First-principles data

Crystal	Space group	System	Method	Remark	Result
Pd6Au5Ge	Immm	-	r2SCAN	-	average interband ε_2 from 800 to 2500 nm 36.3; ⟨σ_abs⟩/V over the 700–1350 nm band for a small sphere in H₂O 4.5 μm² per μm³; ⟨σ_abs⟩/V over the 400–700 nm band for a small sphere in H₂O 20.6 μm² per μm³
SnSbF5	Pbcm	-	r2SCAN+rVV10	-	electron effective mass 1.40 m_0
Ca3Ga2As4	C2/c	-	r2SCAN	-	E_form -1.03 eV atom⁻¹
La6Ge2AsS3	C2/m	-	r2SCAN+rVV10	-	ρ × λ (worst axis) 50.1 ×10⁻¹⁶ Ω m²
In3SeCl7	P3m1	-	r2SCAN+rVV10	-	calculated smallest direct band-gap energy E_g,dir 3.16 eV
VMn2NiP2	Pmc21	-	r2SCAN	-	maximum atomic magnetic moment μ_max 3.53 μ_B; μ_0M_s 0.00 T; absolute spin polarisation at the Fermi level 0.00 %; energy of the lowest non-ferromagnetic order relative to the ferromagnetic state -32 meV per magnetic atom
Hf2Ni2Ir4B	I4/mmm	-	r2SCAN	-	average net Bader charge per Hf atom 1.89 e; average net Bader charge per Ni atom -0.05 e; average net Bader charge per Ir atom -0.96 e; average net Bader charge per B atom 0.14 e
Ba2BiInSe5	Cmc21	point defect K_Ba, site 4a at 0 0.13 0.37, in the growth that favours it most	r2SCAN+rVV10 with HSE06 band edges	further charges may be stable	energy of defect formation with the Fermi level at the gap centre 0.08 eV